Simulation summary

r2SCAN run on Mg2VO4 (I41/amd) (remark: the magnetic order is undecided) finished: maximum local moment m_max = 0.75 μ_B, saturation magnetisation μ_0M_s = 0.16 T, ferromagnetic stabilization energy relative to the lowest competing magnetic order = 0.0 meV per magnetic atom
r2SCAN with spin–orbit coupling run on K3NO4 (No. 62), holes in the valence band (remark: The holes are so heavy that they may hop rather than move in bands, which the calculation assumes) finished: thermoelectric power at 600 K and a carrier density of 1e+18 cm⁻³ = 872 μV/K, thermoelectric power at 600 K and a carrier density of 1e+19 cm⁻³ = 674 μV/K, thermoelectric power at 600 K and a carrier density of 1e+20 cm⁻³ = 475 μV/K, thermoelectric power at 600 K and a carrier density of 1e+21 cm⁻³ = 276 μV/K
r2SCAN with HSE06 band edges run on BeCdSi2P4 (I-4), Si vacancy, site 2b at 0 0 0.5, in the growth that favours it most finished: ΔEf(q = +2) with the Fermi energy at the VBM = 1.07 eV, ΔEf(q = +1) with the Fermi energy at the VBM = 1.76 eV, ΔEf(q = 0) with the Fermi energy at the VBM = 1.81 eV, ΔEf(q = -1) with the Fermi energy at the VBM = 3.82 eV, ΔEf(q = -3) with the Fermi energy at the VBM = 7.83 eV, ΔEf(q = -4) with the Fermi energy at the VBM = 9.91 eV
r2SCAN+rVV10 run on I-42d AgAlS2(103) on I-42d CuAlSe2(103), fit 2 finished: W_sep = 1.76 J m⁻², closest atomic contact across the interface = 2.27 angstrom, interface dipole = 0.43 eV
r2SCAN run on YMg9Pd3 (No. 12) finished: plasma frequency = 3.99 eV, root-mean-square Fermi velocity = 5.09 ×10⁵ m/s, bulk resistivity × electron mean free path = 17.5 ×10⁻¹⁶ Ω m², minimum plasma frequency = 3.73 eV, largest intraband plasma frequency = 4.35 eV, product of resistivity and electron mean free path along the most favourable axis = 15.7 ×10⁻¹⁶ Ω m²
PBEsol run on BaMgZn2Ga2 (No. 164) finished: lowest optical phonon frequency at Γ (imaginary shown as negative) = 62.43 cm⁻¹, phonon-limited basal-plane resistivity at 300 K = 24.98 micro-ohm cm, phonon-limited resistivity along the c axis at 300 K = 43.70 micro-ohm cm, EPC constant λ = 0.521, 300 K electron mean free path = 6.096 nm
r2SCAN with spin–orbit coupling run on MgAlF5 (No. 19) finished: spin-orbit-induced spin splitting in the valence band = 5 meV, conduction-band spin splitting Δc = 0.00 meV
r2SCAN run on CaAg2GeSe4 (No. 121) finished: average volume per atom = 27.4 Å3/atom